Computed values

Crystal; Symmetry; Case; Theory; Remark; Mean electron effective mass [electron masses]
Nb3SBr4Cl3; P3m1; -; r2SCAN+rVV10; -; 3.50
K₃Er(SO₄)₃; Pc, no. 7; -; DFT (r2SCAN); -; 0.67
Na3PaSe4; Cmmm; -; r2SCAN+rVV10; -; 9.40
PbSeO4; P21/c; -; DFT (r2SCAN); -; 0.66
LiBaGdS3; C2/m; -; DFT (r2SCAN); -; 0.47
MnSnCl6; P312; -; DFT (r2SCAN); not the ground state; 0.38
KNiPaS₃; Cmcm, no. 63; -; DFT (r2SCAN); -; 13.00
CaLiBi; P4/nmm, no. 129; -; OFR2; doubtful; 2.19
C₈H₆N₄O₈; P2₁/c, no. 14; -; r2SCAN+rVV10; -; 18.00
SrLaCuSe₃; P2₁/m, no. 11; -; r2SCAN+rVV10; -; 0.56
Ba₂YAmO₆; Fm-3m, no. 225; -; DFT (r2SCAN); -; 38.00
t-ZrO₂; -; shear strain of +0.75% between the [100] and [001] directions; rSCAN; -; 0.83
GaTaO₄; Pbcn, no. 60; -; DFT (r2SCAN); -; 0.87
ZnAg₂SiTe₄; I-42m, no. 121; -; EV93; -; 0.10
TlCuSc₂S₄; Cmcm, no. 63; -; DFT (r2SCAN); -; 0.82
Ba2CaS3; P-3m1; -; r2SCAN+rVV10; -; 0.44